DFT results

Compound & Symmetry & Functional & Remark & Result \\
\hline
Na2PbGeSe4 & Cm, #8 & PET-MAD-S 1.6 (machine-learned potential) & - & average volume per atom 25.5 A^3/atom \\
calcium gallate (CaGa2O4) & Ama2, #40 & r²SCAN & - & hole effective mass along the a axis 1.0 m₀; hole eff. mass (b direction) 1.3 m₀; c-axis hole effective mass 4.8 m₀ \\
Zn2PN3 & Cmc2_1, #36 & HSE06 & - & calculated minimum direct band gap 4.97 eV \\
ZnRuAs & P4/nmm, #129 & PBEsol & without LO-TO splitting & maximum zone-center phonon frequency (no LO-TO splitting) 286 cm⁻¹ \\